Calculated properties

Crystal, Symmetry, Theory, Result
triclinic Ag2 O5 Ru1 Sc1, P1, r2SCAN, unit-cell volume (Z = 6) 737.1 Å³
Rb3NbO8, I-42m, PBE, unit-cell volume 425.8 Å³; number of formula units Z 2
orthorhombic strontium gallate, Pnma, SevenNet-0 (machine-learned potential), unit-cell volume 320.4 Å³; number of formula units Z 4
monoclinic Pt1 Re1 Se4, P2/m, rev-vdW-DF2, unit-cell volume 124.2 Å³; number of atoms in the cell 6; volume per atom 20.70 Å³
trigonal C1 I2 Y2, P-3m1, r2SCAN+D4, unit-cell volume (Z = 1) 136.6 Å³
La4Ge2SeS, P2/m, r2SCAN+rVV10, unit-cell volume 231.8 Å³; number of formula units Z 1; volume per atom 28.98 Å³
tetragonal barium manganate, I4_1/amd, r2SCAN, unit-cell volume (Z = 4) 419.3 Å³
triclinic Ce1 Cl2 F6, P-1, r2SCAN+rVV10, unit-cell volume 140.8 Å³; number of atoms in the cell 9
trigonal C2 Ge1 Sn3, P3m1, PBEsol, unit-cell volume 117.1 Å³; number of formula units Z 1
monoclinic Li1 Na2 O4 V1, Pc, r2SCAN+rVV10, unit-cell volume 205.3 Å³; number of atoms in the cell 16
rhombohedral C5 Nb8, R-3m, SevenNet-l3i5 (machine-learned potential), unit-cell volume (hexagonal axes) 531.5 Å³; number of formula units Z 3
Y2GeTe4, Imma, r2SCAN+rVV10, unit-cell volume 898.8 Å³; number of formula units Z 4
Mg2Sc2Ni, Fmmm, MACE-MPA-0 (machine-learned potential), unit-cell volume (20 atoms) 408.8 Å³
cubic nickel ditelluride, Pa-3, SCAN, unit-cell volume 252.5 Å³; number of atoms in the cell 12
rhombohedral Al2 Ce1 La1 O6, R32, r2SCAN+U, "unit-cell volume (hexagonal axes, 30 atoms) 324.9 Å³"
orthorhombic Al3 Pd1 Ru2, Cmmm, SevenNet-l3i5 (machine-learned potential), unit-cell volume (12 atoms) 164.5 Å³
Sr7Cu16GaO24, P1, r2SCAN+U, unit-cell volume 626.4 Å³; number of formula units Z 1
rhombohedral Al1 Cu3 O6 Sc2, R-3c, r2SCAN, unit-cell volume (hexagonal axes) 843.8 Å³; number of formula units Z 6
silver, -, PBEsol, unit-cell volume (4 atoms) 66.56 Å³
trigonal C2 Ga2 Ta1 V3, P3m1, PBEsol, unit-cell volume (Z = 1) 97.97 Å³
hexagonal nickel(II) telluride, -, PET-OMat-S (machine-learned potential), unit-cell volume (4 atoms) 73.63 Å³
LuSbO4, Cmmm, r2SCAN, unit-cell volume (12 atoms) 154.5 Å³; volume per atom 12.88 Å³
full-Heusler TiMn2Al, -, PBEsol, unit-cell volume 203.1 Å³; number of atoms in the cell 16
cubic Mg4 N4 Os1, P-43m, PET-OMat-S (machine-learned potential), unit-cell volume (9 atoms) 114.6 Å³; volume per atom 12.73 Å³
monoclinic Mo1 Se2 Te2 Ti1, C2/m, vdW-DF2, unit-cell volume (Z = 4) 658.0 Å³
orthorhombic Ge1 Pb3 Sn2, Imm2, MACE-MPA-0 (machine-learned potential), unit-cell volume (12 atoms) 439.9 Å³
Mg2HgO3, C2/m, r2SCAN+D3(BJ), unit-cell volume (24 atoms) 266.4 Å³
PbCa3O4, Pm-3m, HSE06, unit-cell volume (8 atoms) 120.2 Å³
rocksalt aluminum arsenide, -, PBE, unit-cell volume 150.1 Å³; number of atoms in the cell 8; volume per atom 18.76 Å³
BaAlGeF, P4/nmm, SevenNet-0 (machine-learned potential), unit-cell volume 182.4 Å³; number of atoms in the cell 8; volume per atom 22.80 Å³
tetragonal Sb2 Si1 Zn1, I-42d, PBE, unit-cell volume (Z = 4) 454.2 Å³
tetragonal Gd3 O1 Zr1, P-4m2, MACE-MPA-0 (machine-learned potential), unit-cell volume (5 atoms) 116.5 Å³